monoclinic Zn2Ba3Sb4 in C2/m, no. 12
functional: r²SCAN+rVV10
worst-axis resistivity scaling figure of merit ρ_0 × λ: 191 ×10⁻¹⁶ Ω m²

Hf2MnZn in P4/mmm
functional: r²SCAN
worst-axis resistivity scaling figure of merit ρ_0 × λ: 20.8 ×10⁻¹⁶ Ω m²

Sr2PdAu4Sn3 in P-4m2
functional: r²SCAN
worst-axis resistivity scaling figure of merit ρ_0 × λ: 30.8 ×10⁻¹⁶ Ω m²

monoclinic InAu6Y in C2/m, no. 12
functional: r²SCAN
worst-axis resistivity scaling figure of merit ρ_0 × λ: 20.6 ×10⁻¹⁶ Ω m²

trigonal Au2Mn4CN in P-3m1, no. 164
functional: r²SCAN
worst-axis resistivity scaling figure of merit ρ_0 × λ: 39.2 ×10⁻¹⁶ Ω m²

trigonal Ga2V3TaC2 in P3m1, no. 156
functional: r²SCAN
worst-axis resistivity scaling figure of merit ρ_0 × λ: 28.2 ×10⁻¹⁶ Ω m²
transport spin polarization: -2 %

tetragonal AuNb2Ti in P4mm, no. 99
functional: r²SCAN
worst-axis resistivity scaling figure of merit ρ_0 × λ: 12.0 ×10⁻¹⁶ Ω m²

Ag8InAl2 in P-1
functional: r²SCAN
worst-axis resistivity scaling figure of merit ρ_0 × λ: 16.1 ×10⁻¹⁶ Ω m²

tetragonal Ag2PdY3 in P4/mmm, no. 123
functional: r²SCAN
worst-axis resistivity scaling figure of merit ρ_0 × λ: 14.1 ×10⁻¹⁶ Ω m²

tetragonal Al2Fe5V in I4/mmm, no. 139
functional: r²SCAN
worst-axis resistivity scaling figure of merit ρ_0 × λ: 14.2 ×10⁻¹⁶ Ω m²
transport spin polarization: 48 %

hexagonal InAg3 in P6_3/mmc, no. 194
functional: r²SCAN
worst-axis resistivity scaling figure of merit ρ_0 × λ: 10.4 ×10⁻¹⁶ Ω m²

hexagonal Sn2RuTh6 in P-62m, no. 189
functional: r²SCAN
worst-axis resistivity scaling figure of merit ρ_0 × λ: 34.1 ×10⁻¹⁶ Ω m²

tetragonal InAu3Ag12 in P4/mmm, no. 123
functional: r²SCAN
worst-axis resistivity scaling figure of merit ρ_0 × λ: 12.0 ×10⁻¹⁶ Ω m²

tetragonal Rh12FeMn3 in P4/mmm, no. 123
functional: r²SCAN
worst-axis resistivity scaling figure of merit ρ_0 × λ: 10.5 ×10⁻¹⁶ Ω m²
transport spin polarization: -4 %

orthorhombic Al3La3Si2 in Cmcm, no. 63
functional: r²SCAN
worst-axis resistivity scaling figure of merit ρ_0 × λ: 29.3 ×10⁻¹⁶ Ω m²

tetragonal Pt3RuY2Ge4 in P-4m2, no. 115
functional: r²SCAN
worst-axis resistivity scaling figure of merit ρ_0 × λ: 70.2 ×10⁻¹⁶ Ω m²